DFT results

Calculations on ZnNiSnF<sub>6</sub> (space group P312) with r2SCAN+U and HSE06 yield an electronic contribution to the dielectric constant of 2.73, an ionic dielectric constant of 15.0, a refractive index (RI) of 1.65, a double refraction of 0.012, a reflectivity below the band gap of 0.060 and an electronic polarisability of 10.9 Å³ per formula unit.